DFT results

r2SCAN gives In2Ni9Sb (P4/mmm, no. 123) an electric field gradient Vzz at In of 0.16 ×10²¹ V/m², an In quadrupolar asymmetry parameter ηQ of 0.00, an absolute value of the nuclear quadrupole coupling constant of indium of 2.93 MHz, a frequency of the uppermost In NQR line of 0.489 MHz, an electric field gradient Vzz at Sb of 1.32 ×10²¹ V/m² and a Sb quadrupolar asymmetry parameter ηQ of 0.00.

r2SCAN gives TiPdPt2 (P4/mmm) an electric field gradient Vzz at Ti of -0.90 ×10²¹ V/m², a Ti quadrupolar asymmetry parameter ηQ of 0.00, an absolute value of the nuclear quadrupole coupling constant of titanium of 5.38 MHz, a frequency of the uppermost Ti NQR line of 1.15 MHz, an electric field gradient Vzz at Pd of -6.12 ×10²¹ V/m² and a Pd quadrupolar asymmetry parameter ηQ of 0.00.

r2SCAN gives YLiAsH (P4/nmm, no. 129) an electric field gradient Vzz at Li of -0.063 ×10²¹ V/m², a Li quadrupolar asymmetry parameter ηQ of 0.00, an absolute value of the nuclear quadrupole coupling constant of lithium of 0.061 MHz, a frequency of the uppermost Li NQR line of 0.031 MHz, an electric field gradient Vzz at Y of 5.73 ×10²¹ V/m² and an Y quadrupolar asymmetry parameter ηQ of 0.00.

r2SCAN gives SnGa2Ba3Si (Imm2, no. 44) an electric field gradient Vzz at Sn of -8.31 ×10²¹ V/m², a Sn quadrupolar asymmetry parameter ηQ of 0.80, an electric field gradient Vzz at Si of 2.67 ×10²¹ V/m² and a Si quadrupolar asymmetry parameter ηQ of 0.77.

r2SCAN+U gives K2PuCl6 (C2/m) an electric field gradient Vzz at K of -0.83 ×10²¹ V/m², a K quadrupolar asymmetry parameter ηQ of 0.32, an absolute value of the nuclear quadrupole coupling constant of potassium of 1.22 MHz and a frequency of the uppermost K NQR line of 0.619 MHz.

r2SCAN gives InRuZr2 (P2/m, no. 10) an electric field gradient Vzz at Zr of 1.07 ×10²¹ V/m², a Zr quadrupolar asymmetry parameter ηQ of 0.77, an absolute value of the nuclear quadrupole coupling constant of zirconium of 4.56 MHz, a frequency of the uppermost Zr NQR line of 1.25 MHz, an electric field gradient Vzz at Ru of 6.98 ×10²¹ V/m² and a Ru quadrupolar asymmetry parameter ηQ of 0.27.

r2SCAN predicts that In2RhMgBa (P4/mmm, no. 123) has an electric field gradient Vzz at Ba of 0.54 ×10²¹ V/m², a Ba quadrupolar asymmetry parameter ηQ of 0.00, an absolute value of the nuclear quadrupole coupling constant of barium of 3.07 MHz, a frequency of the uppermost Ba NQR line of 1.53 MHz, an electric field gradient Vzz at Mg of -3.72 ×10²¹ V/m² and a Mg quadrupolar asymmetry parameter ηQ of 0.00.

r2SCAN predicts that K2(OH)Cl (P21/m) has an electric field gradient Vzz at O of 14.4 ×10²¹ V/m², an O quadrupolar asymmetry parameter ηQ of 0.06, an absolute value of the nuclear quadrupole coupling constant of oxygen of 8.91 MHz, a frequency of the uppermost O NQR line of 2.67 MHz, an electric field gradient Vzz at H of 4.61 ×10²¹ V/m² and a H quadrupolar asymmetry parameter ηQ of 0.01.